{"compound": "CdTe", "space_group": "P6422", "system": "Li on Cd's site, in the growth that favours it most", "method": "r2SCAN+rVV10 with HSE06 band edges", "formation energy at the VBM for charge state 0 [eV]": 0.71, "formation energy at the VBM for charge state -1 [eV]": 0.72}
{"compound": "IrZnF6", "space_group": "R-3", "method": "r2SCAN meta-GGA", "NV (300 K) [cm⁻³]": 1.9e+21, "energy offset ΔE to the next same-spin valence band [eV]": 0.00, "depth of the opposite-spin valence-band top below the VBM [eV]": 0.28}